We ran r²SCAN with HSE06 band edges on a vacant O site in KMgP3O9 (P-6c2) (site 12l at 0.07 0.41 0.12) (remark: further charges may be stable) and found that its number of unpaired electrons (q = +2) is 0.00, its number of unpaired electrons (q = +1) is 1 and its number of unpaired electrons (q = 0) is 0.00.
When Ti on Mg's site in Mg4TiN4 (P-1) (site 2i at 0.25 0.74 0.5) is calculated with r²SCAN with HSE06 band edges (remark: further charges may be stable), the number of unpaired electrons (q = +2) is 0.00 and the number of unpaired electrons (q = +1) is 1.